Simulation summary

compound, space group, case, functional, "κl,avg (300 K, BTE, r2SCAN, mass of one element modified) [W/(m·K)]", maximum directional κL at 300 K from the r2SCAN phonon Boltzmann transport equation with one element's mass modified [W/(m·K)], smallest principal component of the lattice thermal conductivity tensor at 300 K from the Boltzmann transport equation with r²SCAN and a modified mass for one element [W/(m·K)], ratio of maximum to minimum directional lattice thermal conductivity at 300 K from the Boltzmann transport equation with r2SCAN and an altered atomic mass for one element, "isotopically pure average lattice thermal conductivity at 300 K (r2SCAN, BTE, one element's mass changed) [W/(m·K)]", "mean relative phonon linewidth at 300 K (BTE, r2SCAN, one element's mass changed) [%]"
K3OI, Pm-3m, "temperature: 300, mass of: I, mass: 197.0", "Boltzmann equation in r2SCAN, with I's mass set to 197", 0.73, 0.73, 0.73, 1.00, 0.73, 6.89